DFT results

[DFT-PBEsol] RhCs2Cl4IBr (I4mm): cell volume V (Z = 2) = 542.4 Å³
[r²SCAN+rVV10] Sc2Ge3Cl12 (P31m): cell volume V = 451.2 Å³, number of formula units Z = 1
[DFT-r2SCAN] Be2Ir (I4/mmm): cell volume V (6 atoms) = 60.30 Å³
[r²SCAN+rVV10] TlPt2O3 (R-3m): cell volume V (hexagonal axes, Z = 6) = 586.8 Å³
[DFT-PBE] BaTaN2 (R-3m): cell volume V (hexagonal axes, 12 atoms) = 174.7 Å³
[PET-MAD-S 1.6+D3(BJ) (machine-learned potential)] GaIn3N2As2 (Cm): cell volume V = 313.7 Å³, number of formula units Z = 2
[PET-OMAD-S+D3(BJ) (machine-learned potential)] 3R-WSe2 (R3m): cell volume V (hexagonal axes, 9 atoms) = 169.2 Å³
[PET-OMat-S (machine-learned potential)] Al3CuAg (I4mm): cell volume V (10 atoms) = 154.3 Å³
[r²SCAN+rVV10] Bi2AuLi5 (R-3m): cell volume V (hexagonal axes) = 513.8 Å³, number of formula units Z = 3
[DFT-PBEsol] In11Nb5 (P4mm): cell volume V = 320.5 Å³, number of formula units Z = 1
[DFT-r2SCAN] Bi2RuTi6 (P-62m): cell volume V (Z = 1) = 168.6 Å³
[DFT-r2SCAN] GaCd2AgO4 (Pmn21): cell volume V (Z = 2) = 238.6 Å³